First-principles data

When a phosphorus dopant on a selenium site (PSe) in monoclinic indium monoselenide (#12) (in the growth that favours it most) is calculated with r2SCAN+rVV10 with HSE06 band edges, the formation energy with Fermi level in mid gap is 0.92 eV.
When alpha-tin monosulfide is calculated with HSE06+SOC, the undoped conductivity over relaxation time (a, 600 K) is 3.9e-05 ×10¹⁸ per Ω m s, the undoped conductivity over relaxation time (a, 900 K) is 0.0037 ×10¹⁸ per Ω m s, the undoped conductivity over relaxation time (b, 600 K) is 0.00013 ×10¹⁸ per Ω m s, the undoped conductivity over relaxation time (b, 900 K) is 0.0098 ×10¹⁸ per Ω m s, the undoped conductivity over relaxation time (c, 600 K) is 9.6e-05 ×10¹⁸ per Ω m s and the undoped conductivity over relaxation time (c, 900 K) is 0.0072 ×10¹⁸ per Ω m s.
When SrErS2 (#166) is calculated with r2SCAN, the product of λ and the phonons' mean square energy in r2SCAN is 135 meV² and the logarithmic mean energy of the phonons that couple in r2SCAN is 16.3 meV.
When Zn5Ag (#123) is calculated with MACE-MPA-0 (machine-learned potential) (remark: doubtful: the cell is unstable against strain in DFT), the shear modulus (Hill average) is 16.00 GPa, the Young's modulus (Hill average) is 44.53 GPa, the elastic constant C11 is 99.99 GPa, the elastic constant C12 is 54.67 GPa, the elastic constant C13 is 54.55 GPa and the elastic constant C33 is 87.92 GPa.